Simulation summary

Q: What does r²SCAN+U give for Sr₂FeWO₆ [P1̄, triclinic]?
A: The sizes of spin moments (with spin-orbit coupling, Fe) is 3.47 μB.

Task: estimate the r²SCAN result for Y₅Co₂Au₂ [P1̄, triclinic].
Answer: sizes of spin moments (with spin-orbit coupling, Co) 1.28 μB

Task: estimate the r²SCAN+U result for Na₂AgUCl₈ [P2/m, monoclinic].
Answer: sizes of spin moments (with spin-orbit coupling, U) 1.05 μB

Q: What does r²SCAN give for Eu2H3I [P-3m1]?
A: The sizes of spin moments (with spin-orbit coupling, Eu) is 6.64 μB and the net spin moment (with spin-orbit coupling) is 13.96 μB per formula unit.